ordered Hf0.5Zr0.25Ti0.25N [C2/m]
functional: MACE-MPA-0 (machine-learned potential)
volume of the unit cell: 182.0 Å³
number of atoms in the cell: 16

hcp Tc
functional: LAK
volume of the unit cell (2 atoms): 29.52 Å³

VSe [P63/mmc]
functional: MACE-MPA-0 (machine-learned potential)
remark: not the ground state
volume of the unit cell: 71.69 Å³
number of formula units Z: 2

AgAlBr4 [P-42c]
functional: r2SCAN
volume of the unit cell (Z = 2): 409.8 Å³

Ba2ZrRuO6 [P4/mmm]
functional: SevenNet-0 (machine-learned potential)
volume of the unit cell: 144.8 Å³
number of atoms in the cell: 10

CaRhZn2 [Cmcm]
functional: HSEsol+SOC
volume of the unit cell (16 atoms): 298.3 Å³

Be3ScO3F3 [R3]
functional: HSE06
volume of the unit cell (hexagonal axes, Z = 3): 279.6 Å³

KTlInF7 [Amm2]
functional: HSE06
volume of the unit cell: 319.2 Å³
number of atoms in the cell: 20

cubic antiperovskite Ca3AuN
functional: r2SCAN
volume of the unit cell (5 atoms): 110.9 Å³

Pd2PtIn3 [P-3m1]
functional: r2SCAN+rVV10
volume of the unit cell (Z = 1): 103.9 Å³
volume per atom: 17.32 Å³

AgZnInTe3 [Cm]
functional: HSE06
volume of the unit cell (Z = 2): 389.0 Å³
volume per atom: 32.42 Å³

Zr3W2 [I4/mmm]
functional: BLYP
volume of the unit cell (Z = 2): 207.4 Å³
volume per atom: 20.74 Å³

WZrSSe3 [P3m1]
functional: PBE+D3(BJ)
volume of the unit cell: 127.4 Å³
number of formula units Z: 1

La3Co3Al [Cmcm]
functional: r2SCAN
volume of the unit cell: 618.0 Å³
number of atoms in the cell: 28
volume per atom: 22.07 Å³

BaSr2Zr2PbO9 [P3m1]
functional: SCAN
volume of the unit cell (Z = 1): 221.3 Å³
volume per atom: 14.76 Å³

PbGeCSi [P3m1]
functional: PET-OMAD-S (machine-learned potential)
volume of the unit cell: 157.6 Å³
number of formula units Z: 2